NiMnP4 [P2/m, No. 10] / r²SCAN / modulus of rigidity: 135 GPa / Young's modulus: 320 GPa / Poisson's ratio: 0.18 / mass per unit volume: 5.02 g/cm3 / inverse volume compressibility: 164 GPa / universal anisotropy: 0.71
Ag4CuIr3(SO4)8 [P-1] / r²SCAN / modulus of rigidity: 24 GPa / Young's modulus: 63 GPa